First-principles data

crystal & symmetry & functional & result \\
\hline
Ga₂BiAs & #122 & r2SCAN+rVV10 & sunlight absorbed by an opaque piece 56 %; daylight through a 10 nm film 28 %; width of hyperbolic range 0.00 eV; mean interband ε2 from 800 to 2500 nm 5.0 \\
Mo₃Ga₈ & #12 & r2SCAN & sunlight absorbed by an opaque piece 50 %; daylight through a 10 nm film 17 %; width of hyperbolic range 0.00 eV; mean interband ε2 from 800 to 2500 nm 11 \\
ZrRuIrGa & #216 & r2SCAN & sunlight absorbed by an opaque piece 48 %; daylight through a 10 nm film 20 %; mean interband ε2 from 800 to 2500 nm 20 \\